Formula; Symmetry; Functional; Result
RhPtCu2Al2; Fmm2; DFT-PBEsol; "unit-cell volume 336.1 Å³; number of formula units Z 4"
WMo3S8; Pmm2; PET-OMat-S+D3(BJ) (machine-learned potential); "cell volume 210.4 Å³; number of atoms in the cell 12; volume per atom 17.53 Å³"
Ag2Au9Ga4; P-3m1; DFT-r2SCAN; "unit cell volume (15 atoms) 270.6 Å³; volume per atom 18.04 Å³"
LaCu; R-3m; DFT-PBEsol; "unit cell volume (hexagonal axes) 291.3 Å³; number of formula units Z 6"